According to DFT-r2SCAN, monoclinic InNb₂O₆ (C2/m) has an enthalpy of formation of -2.51 eV per atom.
According to DFT-HSE06, Ti2TaLi (P4/mmm) (remark: doubtful: it includes the strain energy of another functional's geometry) has an enthalpy of formation of 0.28 eV per atom.